Calculated properties

Task: estimate the MACE-MPA-0+D3(BJ) (machine-learned potential) result for SnZrO3 [P4mm] (-1% axial strain in the [110] direction).
Answer: volume 14.9 Å³ per atom

Q: What does DFT-r2SCAN give for MgCdSi2P4 [I-4]?
A: The energy above hull is 0.0 meV/atom, the cohesive energy is 3.62 eV/atom and the density is 3.13 g/cm³.

Task: estimate the r2SCAN+U result for T-phase bismuth ferrite (remark: has imaginary modes).
Answer: most imaginary phonon frequency -71 cm-1, highest phonon frequency 715 cm-1 and highest longitudinal phonon frequency at gamma 699 cm-1

Task: estimate the DFT-HSE06 result for CaLaIrCu [Amm2].
Answer: calculated band gap 0.00 eV

Task: estimate the r2SCAN+U result for KLi3Ni4F12 [Im-3].
Answer: Neel temperature 83 K, mean field temperature 115 K, Curie Weiss temperature -116 K, magnon bandwidth 30 meV and fastest magnon speed 9.9 km/s

Q: What does DFT-HSE06 give for Nd2MgNiO6 [R-3] (temperature: 300)?
A: The lattice thermal conductivity in its best direction at 300 K by the Boltzmann equation in HSE06 is 2.57 W/(m K), the mean lattice thermal conductivity with one isotope of each element at 300 K by the Boltzmann equation in HSE06 is 2.38 W/(m K), the share of the heat-carrying phonons' scattering that is by four-phonon collisions at 300 K by the Boltzmann equation in HSE06 is 22.2 %, the free path beyond which half of the heat is carried at 300 K by the Boltzmann equation in HSE06 is 2.7 nm, the lattice thermal conductivity along a at 300 K by the Boltzmann equation in HSE06 is 2.22 W/(m K) and the lattice thermal conductivity along b at 300 K by the Boltzmann equation in HSE06 is 2.22 W/(m K).

Q: What does SevenNet-l3i5+D3(BJ) (machine-learned potential) give for KSr2O6I [R-3]?
A: The volume is 15.6 Å³ per atom.

Task: estimate the DFT-r2SCAN result for the (01-12) face of AuScO2 [R-3m] (top layer O, then AuSc).
Answer: surface energy 0.82 J/m²

Task: estimate the r2SCAN+rVV10 result for amorphous Si0.8Al0.2O0.8N0.74 (remark: a learned potential made the glass).
Answer: harmonic heat capacity (500 K) 0.971 J/(g K) and harmonic heat capacity (600 K) 1.04 J/(g K)

Q: What does r2SCAN+rVV10 give for ReCl6 [R-3]?
A: The bulk over shear modulus is 1.71, the longitudinal sound speed is 2.84 km/s, the transverse sound speed is 1.63 km/s, the mean sound speed is 1.81 km/s, the Debye temperature is 187 K and the minimum lattice thermal conductivity is 0.41 W/(m K).

Q: What does DFT-r2SCAN give for Rb2Li3AlO4 [Ibam]?
A: The electron mass (along c) is 0.41 m_e, the electron mass (along a) is 0.48 m_e and the electron mass (along b) is 0.48 m_e.

Task: estimate the DFT-r2SCAN result for Ta3AlB8 [P6/mmm].
Answer: plasma frequency 6.06 eV, rms Fermi velocity 7.45 ×10⁵ m/s, resistivity times mean free path 10.6 ×10⁻¹⁶ Ω m², lowest plasma frequency 5.05 eV, highest plasma frequency 6.51 eV and resistivity times mean free path along best axis 9.03 ×10⁻¹⁶ Ω m²